Crystal; Space group; Theory; Ir–Ir nearest-neighbor distance [Å]; d_NN(Re–Ir) [Å]
orthorhombic Ir2 Re1; Cmcm; DFT (r2SCAN); 2.68; 2.71